Calculated properties

## YSc$_5$Ir$_6$ [Cmmm]
r2SCAN meta-GGA results
lightness in the CIE L*a*b* color space: 78
CIELAB red-green coordinate a*: 3
color parameter b*: 27
colour coordinate C* (CIELAB): 28

## Au2PdIn [F-43m]
r2SCAN meta-GGA results
lightness in the CIE L*a*b* color space: 78
CIELAB red-green coordinate a*: 9
color parameter b*: 22
colour coordinate C* (CIELAB): 23

## NiS [P4$_2$/mnm]
r2SCAN meta-GGA results
lightness in the CIE L*a*b* color space: 86
CIELAB red-green coordinate a*: 0.00
color parameter b*: 8
colour coordinate C* (CIELAB): 8

## Y$_6$AsP$_3$Se$_2$ [C2/m]
r2SCAN meta-GGA results
lightness in the CIE L*a*b* color space: 57
CIELAB red-green coordinate a*: 1
color parameter b*: -8
colour coordinate C* (CIELAB): 8

## YMg2Si2 [P4/mmm]
r2SCAN meta-GGA results
lightness in the CIE L*a*b* color space: 76
CIELAB red-green coordinate a*: 0.00
color parameter b*: -3
colour coordinate C* (CIELAB): 3

## Mg$_7$In$_2$Al$_2$ [C2/m]
r2SCAN meta-GGA results
lightness in the CIE L*a*b* color space: 95
CIELAB red-green coordinate a*: 0.00
color parameter b*: 0.00
colour coordinate C* (CIELAB): 0.00

## SrCu$_3$Sn$_2$ [C2/m]
r2SCAN meta-GGA results
lightness in the CIE L*a*b* color space: 74
CIELAB red-green coordinate a*: 0.00
color parameter b*: 0.00
colour coordinate C* (CIELAB): 0.00

## Au$_2$Bi$_3$ [P2$_1$/m]
r2SCAN+rVV10 results
lightness in the CIE L*a*b* color space: 86
CIELAB red-green coordinate a*: 1
color parameter b*: 2
colour coordinate C* (CIELAB): 3

## Mg$_9$GaSn$_2$ [P4/mmm]
r2SCAN meta-GGA results
lightness in the CIE L*a*b* color space: 90
CIELAB red-green coordinate a*: -1
color parameter b*: 2
colour coordinate C* (CIELAB): 2

## Sr2AuIn7 [P4mm]
r2SCAN meta-GGA results
lightness in the CIE L*a*b* color space: 83
CIELAB red-green coordinate a*: 1
color parameter b*: -1
colour coordinate C* (CIELAB): 2

## YAu$_3$ [Fm$\bar{3}$m]
r2SCAN meta-GGA results
lightness in the CIE L*a*b* color space: 91
CIELAB red-green coordinate a*: -6
color parameter b*: 27
colour coordinate C* (CIELAB): 28

## Ba$_2$CoPtN [P4/mmm]
r2SCAN meta-GGA results
lightness in the CIE L*a*b* color space: 72
CIELAB red-green coordinate a*: 0.00
color parameter b*: 2
colour coordinate C* (CIELAB): 2

## BaMg$_3$Zn$_2$ [P6/mmm]
r2SCAN meta-GGA results
lightness in the CIE L*a*b* color space: 86
CIELAB red-green coordinate a*: 1
color parameter b*: 0.00
colour coordinate C* (CIELAB): 1

## Y$_4$PtPTe$_2$ [P2/m]
r2SCAN+rVV10 results
lightness in the CIE L*a*b* color space: 59
CIELAB red-green coordinate a*: -3
color parameter b*: -10
colour coordinate C* (CIELAB): 10

## YSc$_2$Pd$_4$In [R$\bar{3}$m]
r2SCAN meta-GGA results
lightness in the CIE L*a*b* color space: 71
CIELAB red-green coordinate a*: 4
color parameter b*: 14
colour coordinate C* (CIELAB): 15

## La$_2$Ni$_4$AuSi$_3$ [P$\bar{4}$m2]
r2SCAN meta-GGA results
lightness in the CIE L*a*b* color space: 78
CIELAB red-green coordinate a*: 0.00
color parameter b*: 9
colour coordinate C* (CIELAB): 9